Computed values

In3GaSb4 (space group P-43m, no. 215) by DFT (LDA) -> volume of the conventional unit cell 257.3 Å³, number of atoms in the cell 8
CdGa2Se4 (space group P-42m) by DFT-r2SCAN -> volume of the conventional unit cell (Z = 1) 182.4 Å³